First-principles data

corundum-type In2O3 [R-3c] was studied in PBEsol+D3(BJ), where its volume of the unit cell (hexagonal axes) equals 384.6 Å³ and its number of atoms in the cell equals 30. Cs3BrCl2 [#123] was studied in r2SCAN+rVV10, where its unit cell volume equals 213.5 Å³ and its number of formula units Z equals 1. Within HSEsol, Ni6PdW [#123] is found to have a volume of the conventional unit cell (Z = 1) of 90.06 Å³. ordered Hf0.5Ti0.5O2 [#14] was studied in MACE-MPA-0+D3(BJ) (machine-learned potential), where its unit cell volume (12 atoms) equals 137.7 Å³. Within DFT-r2SCAN, Cs2ReCl6 (cesium hexachlororhenate(IV)) [#225] is found to have a cell volume V (Z = 4) of 1111 Å³. Within DFT-PBEsol, Li8Te3S [#221] is found to have a volume of the conventional unit cell of 244.5 Å³, a number of formula units Z of 1 and a volume per atom of 20.38 Å³. ZnTe (zinc telluride) [#166] was studied in PET-MAD-S 1.6+D3(BJ) (machine-learned potential), where its unit cell volume (hexagonal axes, 12 atoms) equals 328.6 Å³. Al2In2NAs3 [#25] was studied in DFT-r2SCAN, where its unit cell volume equals 173.2 Å³, its number of formula units Z equals 1 and its volume per atom equals 21.65 Å³. Within HSE06+D3, C20H8N2S4 [#14] is found to have a unit cell volume (Z = 2) of 816.2 Å³. IrNiAs2Se2 [#7] was studied in DFT-r2SCAN, where its unit cell volume equals 209.5 Å³ and its number of formula units Z equals 2. Within DFT-r2SCAN, ZnRh2La2 [#15] is found to have a volume of the unit cell of 440.0 Å³ and a number of formula units Z of 4. Within DFT-r2SCAN, ordered Cs0.5Li0.5EuO2 [#63] is found to have a unit-cell volume of 513.0 Å³, a number of atoms in the cell of 32 and a volume per atom of 16.03 Å³. Within DFT-r2SCAN, Li2Mg2TlGaO6 [C2] is found to have a unit cell volume (24 atoms) of 237.5 Å³ and a volume per atom of 9.894 Å³. Rh3Ti5 [#229] was studied in DFT-PBEsol, where its conventional cell volume (16 atoms) equals 233.7 Å³. Pd3TaTi4 [#123] was studied in DFT-PBEsol, where its unit cell volume (Z = 1) equals 124.9 Å³. Within DFT-r2SCAN, Er2O2Se (erbium oxyselenide) [#164] is found to have a volume of the unit cell of 83.05 Å³, a number of atoms in the cell of 5 and a volume per atom of 16.61 Å³.